Computed values

1. non-crystalline titanium zirconium lanthanum oxide (Ti₀.₆₉Zr₀.₂₅La₀.₀₆O₁.₉₇): r2SCAN with HSE06's shift (remark: a learned potential made the glass) computed Tauc band gap 4.141 eV, RI at 633 nm 2.318
2. non-crystalline Se-As (27 at.% As, balance Se): r2SCAN with HSE06's shift (remark: a learned potential made the glass; this method failed a lab check: Tauc gap, between like materials) computed Tauc band gap 1.564 eV
3. non-crystalline Ge-S-As (33 at.% S and 30 at.% As, balance Ge): r2SCAN with HSE06's shift (remark: a learned potential made the glass; this method failed a lab check: Tauc gap, between like materials) computed Tauc band gap 0.913 eV
4. non-crystalline aluminum hafnium scandium silicon oxide (Al₀.₅₃Hf₀.₂₁Sc₀.₂Si₀.₀₆O₁.₆₃₅): r2SCAN with HSE06's shift (remark: a learned potential made the glass) computed Tauc band gap 5.821 eV, RI at 633 nm 1.855
5. non-crystalline (Hf₀.₄₉Si₀.₃₉Zr₀.₁₂)O₂: r2SCAN with HSE06's shift (remark: a learned potential made the glass) computed Tauc band gap 5.712 eV, RI at 633 nm 1.835
6. non-crystalline Te-Ge-In (11 at.% Ge and 11 at.% In, balance Te): r2SCAN with HSE06's shift (remark: a learned potential made the glass; this method failed a lab check: Tauc gap, between like materials) computed Tauc band gap 0.679 eV
7. non-crystalline Te-As-Se (29 at.% As and 15 at.% Se, balance Te): r2SCAN with HSE06's shift (remark: a learned potential made the glass; this method failed a lab check: Tauc gap, between like materials) computed Tauc band gap 0.734 eV
8. non-crystalline La-Zr-O (cation ratio La:Zr = 76:24): r2SCAN with HSE06's shift (remark: a learned potential made the glass) computed Tauc band gap 5.085 eV, RI at 633 nm 2.097
9. amorphous Al34Ge31Si30Sr5 oxide: r2SCAN with HSE06's shift (remark: a learned potential made the glass) computed Tauc band gap 5.054 eV, RI at 633 nm 1.610
10. non-crystalline aluminum hafnium titanium oxide (Al₀.₃₅Hf₀.₃₃Ti₀.₃₂O₁.₈₂₅): r2SCAN with HSE06's shift (remark: a learned potential made the glass) computed Tauc band gap 4.236 eV, RI at 633 nm 2.060
11. non-crystalline Ge₃S₇: r2SCAN with HSE06's shift (remark: a learned potential made the glass; this method failed a lab check: Tauc gap, between like materials) computed Tauc band gap 2.24 eV
12. non-crystalline boron silicon oxide (B₀.₅₁Si₀.₄₉O₁.₇₄₅): r2SCAN with HSE06's shift (remark: a learned potential made the glass) computed Tauc band gap 8.22 eV, RI at 633 nm 1.460